Computed values

compound; symmetry; system; method; remark; result
orthorhombic Mn2OsSi; Pmmm; -1.2% biaxial strain in the (100) plane; GGA-PBEsol; doubtful; magnetization M 0.51 μ_B/atom
trigonal Cs3NaPb2F9; P-3m1; -; r²SCAN; -; D(EF) 0.23 per eV per atom
monoclinic Mn4SSe3; Cm; on the lattice of Zn4SSe3; PBEsol+DMFT; -; "maximum dynamically screened moment of a d shell in the paramagnetic state 4.730 μB; maximum equal-time d-shell moment 4.758 μB"
Fm-3m Au(111) on R-3m NiBr2(0001); -; -; r2SCAN+rVV10 with HSE06 band edges; this method failed a lab check: a barrier's change between two metals on one substrate; "electron Schottky barrier 1.21 eV; hole Schottky barrier 2.07 eV"